First-principles data

We ran r2SCAN on Ca4ZnIn3 (P4/mmm) and found that its small-sphere absorption in water over the 400–700 nm range is 25 μm²/μm³ and its small-sphere absorption in water over the 700–1350 nm range is 6.6 μm²/μm³.

When Y3ScZn8 (R3m, No. 160) is calculated with r2SCAN, the small-sphere absorption in water over the 400–700 nm range is 24 μm²/μm³ and the small-sphere absorption in water over the 700–1350 nm range is 4.2 μm²/μm³.

When Ca4Au3Al (Pmm2) is calculated with r2SCAN, the small-sphere absorption in water over the 400–700 nm range is 37 μm²/μm³ and the small-sphere absorption in water over the 700–1350 nm range is 6.2 μm²/μm³.

We ran r2SCAN on Ag2In2Ga (C2/m, No. 12) and found that its small-sphere absorption in water over the 400–700 nm range is 8.7 μm²/μm³ and its small-sphere absorption in water over the 700–1350 nm range is 2.2 μm²/μm³.

We ran r2SCAN on L21 Pd2ZrSn and found that its small-sphere absorption in water over the 400–700 nm range is 13 μm²/μm³ and its small-sphere absorption in water over the 700–1350 nm range is 6.0 μm²/μm³.

We ran r2SCAN on NaEuPd4 (F-43m, No. 216) and found that its small-sphere absorption in water over the 400–700 nm range is 22 μm²/μm³ and its small-sphere absorption in water over the 700–1350 nm range is 5.0 μm²/μm³.

We ran r2SCAN on TaFe (Pm-3m, No. 221) and found that its small-sphere absorption in water over the 400–700 nm range is 10 μm²/μm³ and its small-sphere absorption in water over the 700–1350 nm range is 5.0 μm²/μm³.

We ran r2SCAN+rVV10 on In2SnBi (P4mm) and found that its small-sphere absorption in water over the 400–700 nm range is 4.9 μm²/μm³ and its small-sphere absorption in water over the 700–1350 nm range is 1.2 μm²/μm³.

We ran r2SCAN+rVV10 on CaY2Bi2 (P4/mbm) and found that its small-sphere absorption in water over the 400–700 nm range is 13 μm²/μm³ and its small-sphere absorption in water over the 700–1350 nm range is 5.8 μm²/μm³.

When CaNi2Sb2 (P4/nmm, No. 129) is calculated with r2SCAN, the small-sphere absorption in water over the 400–700 nm range is 22 μm²/μm³ and the small-sphere absorption in water over the 700–1350 nm range is 8.4 μm²/μm³.

When Zr3NiBi (P2_1/m, No. 11) is calculated with r2SCAN, the small-sphere absorption in water over the 400–700 nm range is 14 μm²/μm³ and the small-sphere absorption in water over the 700–1350 nm range is 5.8 μm²/μm³.

We ran r2SCAN on Ir5GaAl4 (P4/mmm, No. 123) and found that its small-sphere absorption in water over the 400–700 nm range is 15 μm²/μm³ and its small-sphere absorption in water over the 700–1350 nm range is 6.3 μm²/μm³.

When La6YS8 (Fm-3m, No. 225) is calculated with r2SCAN+rVV10, the small-sphere absorption in water over the 400–700 nm range is 16 μm²/μm³ and the small-sphere absorption in water over the 700–1350 nm range is 33 μm²/μm³.

We ran r2SCAN on La4NiAg3 (P4/mmm) and found that its small-sphere absorption in water over the 400–700 nm range is 22 μm²/μm³ and its small-sphere absorption in water over the 700–1350 nm range is 8.1 μm²/μm³.

We ran r2SCAN on orthorhombic RhSi and found that its small-sphere absorption in water over the 400–700 nm range is 7.1 μm²/μm³ and its small-sphere absorption in water over the 700–1350 nm range is 4.5 μm²/μm³.

We ran r2SCAN on Sc2Ru3Ga2 (C2/m, No. 12) and found that its small-sphere absorption in water over the 400–700 nm range is 13 μm²/μm³ and its small-sphere absorption in water over the 700–1350 nm range is 3.7 μm²/μm³.

We ran r2SCAN on Ni8PtSi4B2 (I-42m, No. 121) and found that its small-sphere absorption in water over the 400–700 nm range is 15 μm²/μm³ and its small-sphere absorption in water over the 700–1350 nm range is 5.3 μm²/μm³.

When Ag3F (P2_1/m, No. 11) is calculated with r2SCAN, the small-sphere absorption in water over the 400–700 nm range is 40 μm²/μm³ and the small-sphere absorption in water over the 700–1350 nm range is 5.7 μm²/μm³.

We ran r2SCAN+rVV10 on Hf2Sb3Te (Cm, No. 8) and found that its small-sphere absorption in water over the 400–700 nm range is 9.7 μm²/μm³ and its small-sphere absorption in water over the 700–1350 nm range is 5.0 μm²/μm³.

We ran r2SCAN on LaAuSi3 (P2/m, No. 10) and found that its small-sphere absorption in water over the 400–700 nm range is 12 μm²/μm³ and its small-sphere absorption in water over the 700–1350 nm range is 4.5 μm²/μm³.

We ran r2SCAN on FeRh5Al4 (P4/mmm, No. 123) and found that its small-sphere absorption in water over the 400–700 nm range is 13 μm²/μm³ and its small-sphere absorption in water over the 700–1350 nm range is 5.7 μm²/μm³.

We ran r2SCAN on YFe4In (F-43m, No. 216) and found that its small-sphere absorption in water over the 400–700 nm range is 17 μm²/μm³ and its small-sphere absorption in water over the 700–1350 nm range is 6.6 μm²/μm³.

We ran r2SCAN on Hf3Pd4 (R-3, No. 148) and found that its small-sphere absorption in water over the 400–700 nm range is 18 μm²/μm³ and its small-sphere absorption in water over the 700–1350 nm range is 6.1 μm²/μm³.

We ran r2SCAN on Ti3RuIr2 (P4/mmm, No. 123) and found that its small-sphere absorption in water over the 400–700 nm range is 7.9 μm²/μm³ and its small-sphere absorption in water over the 700–1350 nm range is 4.9 μm²/μm³.

We ran r2SCAN+rVV10 on Rb2Pd2Hg (R-3m, No. 166) and found that its small-sphere absorption in water over the 400–700 nm range is 43 μm²/μm³ and its small-sphere absorption in water over the 700–1350 nm range is 17 μm²/μm³.

We ran r2SCAN on Hf2TiAgC (P4/mmm, No. 123) and found that its small-sphere absorption in water over the 400–700 nm range is 13 μm²/μm³ and its small-sphere absorption in water over the 700–1350 nm range is 4.9 μm²/μm³.

We ran r2SCAN on ScHfRuGa (P4mm, No. 99) and found that its small-sphere absorption in water over the 400–700 nm range is 11 μm²/μm³ and its small-sphere absorption in water over the 700–1350 nm range is 2.9 μm²/μm³.

When RhCuIn2 (P4/mmm) is calculated with r2SCAN, the small-sphere absorption in water over the 400–700 nm range is 19 μm²/μm³ and the small-sphere absorption in water over the 700–1350 nm range is 8.5 μm²/μm³.

When PtCu3 (Pm-3m, No. 221) is calculated with r2SCAN, the small-sphere absorption in water over the 400–700 nm range is 18 μm²/μm³ and the small-sphere absorption in water over the 700–1350 nm range is 4.5 μm²/μm³.

When ErSb (Pm-3m) is calculated with r2SCAN+rVV10, the small-sphere absorption in water over the 400–700 nm range is 13 μm²/μm³ and the small-sphere absorption in water over the 700–1350 nm range is 13 μm²/μm³.

When SrBeAs2 (Fmm2, No. 42) is calculated with r2SCAN, the small-sphere absorption in water over the 400–700 nm range is 12 μm²/μm³ and the small-sphere absorption in water over the 700–1350 nm range is 4.3 μm²/μm³.

We ran r2SCAN on Ba5Au4In (P4/mmm, No. 123) and found that its small-sphere absorption in water over the 400–700 nm range is 38 μm²/μm³ and its small-sphere absorption in water over the 700–1350 nm range is 11 μm²/μm³.